Simulation summary

With r2SCAN+rVV10 with HSE06 band edges, we obtain for scandium on the tungsten site (Sc<sub>W</sub>) in 2H-tungsten(IV) selenide (in the growth that favours it most) (remark: further charges may be stable) a formation energy with Fermi level in mid gap of 2.07 eV.
Calculations on lithium on the magnesium site (Li<sub>Mg</sub>) in cordierite (Mg<sub>2</sub>Al<sub>4</sub>Si<sub>5</sub>O<sub>18</sub>) (in the growth that favours it most) with r2SCAN with HSE06 band edges (remark: further charges may be stable) yield a formation energy with Fermi level in mid gap of 0.47 eV.
Calculations on a copper interstitial (Cu<sub>i</sub>) in AgCu<sub>2</sub>PSe<sub>4</sub> (I-42m) (in the growth that favours it most) with r2SCAN with HSE06 band edges (remark: further charges may be stable) yield a formation energy with Fermi level in mid gap of 1.27 eV.
Calculations on aluminum on the zinc site (Al<sub>Zn</sub>) in Zn<sub>2</sub>SnSiP<sub>4</sub> (I-4) (site 2a at 0 0 0, in the growth that favours it most) with r2SCAN with HSE06 band edges yield a formation energy with Fermi level in mid gap of 0.23 eV.
With r2SCAN+rVV10 with HSE06 band edges, we obtain for zirconium on the yttrium site (Zr<sub>Y</sub>) in LiCaYBr<sub>6</sub> (P-31c) (in the growth that favours it most) a formation energy with Fermi level in mid gap of 0.16 eV.
With r2SCAN+rVV10 with HSE06 band edges, we obtain for fluorine on the sulfur site (F<sub>S</sub>) in zinc hexathiohypodiphosphate (C2/m) (site 8j at 0.25 0.33 0.25, in the growth that favours it most) a formation energy with Fermi level in mid gap of 0.89 eV.
With r2SCAN with HSE06 band edges, we obtain for chlorine on the oxygen site (Cl<sub>O</sub>) in Bi<sub>3</sub>ScO<sub>6</sub> (R-3) (site 18f at 0.05 0.2 0.39, in the growth that favours it most) a formation energy with Fermi level in mid gap of 1.69 eV.
With r2SCAN with HSE06 band edges, we obtain for a phosphorus-on-gallium antisite defect (P<sub>Ga</sub>) in ordered Ga<sub>0.5</sub>Al<sub>0.5</sub>P (P-4m2) (in the growth that favours it most) a formation energy with Fermi level in mid gap of 1.69 eV.
Calculations on Eu on Y's site in YSeF (P21/m) (site 2e at 0.54 0.25 0.37, in the growth that favours it most) with r2SCAN with HSE06 band edges yield a formation energy with Fermi level in mid gap of 0.33 eV.
With r2SCAN with HSE06 band edges, we obtain for aluminum on the zinc site (Al<sub>Zn</sub>) in orthorhombic zinc silicon nitride (Pna2<sub>1</sub>) (in the growth that favours it most) a formation energy with Fermi level in mid gap of -0.06 eV.
With r2SCAN+rVV10 with HSE06 band edges, we obtain for zirconium on the praseodymium site (Zr<sub>Pr</sub>) in praseodymium oxide bromide (P4/nmm) (in the growth that favours it most) a formation energy with Fermi level in mid gap of -0.27 eV.